Computed values

Within r²SCAN + SOC, electrons in BiTaO4 (P-1) is found to have a maximum S²σ/τ at 300 K of 11 ×10¹⁰ W/(m K² s), a maximum S²σ/τ at 600 K of 16 ×10¹⁰ W/(m K² s) and a maximum S²σ/τ at 900 K of 17 ×10¹⁰ W/(m K² s).
Within r²SCAN, MgZrInGa (Pmmm) is found to have a volume-specific absorption cross-section σ_abs/V of a small sphere in H₂O (400–700 nm) of 12 μm²/μm³ and a volume-specific absorption cross-section σ_abs/V of a small sphere in H₂O (700–1350 nm) of 5.9 μm²/μm³.
V3Mo2Au (P4/mmm) was studied in r²SCAN, where its maximum sphere-projected spin moment equals 1.18 μB.
Hf4MnIn3 (P4/mmm) was studied in r²SCAN, where its Re ε_r at 633 nm wavelength equals 2.9 and its ε″(633 nm) equals 17.